With r2SCAN meta-GGA, we obtain for Ga2 In1 Rh5 Y2 [P4/mbm, #127] a D(EF) of 0.43 per eV per atom.